formula  space group  theory  minimum plasma frequency over polarization directions [eV]  second-highest principal plasma energy divided by the highest  solar absorptivity of a planar surface [%]  LSPR quality factor −ε′/ε″ (λ = 555 nm)  R at 555 nm [%]
Ti3O2NF3  Cmmm  r2SCAN  2.65  0.51  56  0.00  25
CuPbOSe  I4/mmm, tetragonal  r2SCAN  0.66  1  63  0.00  26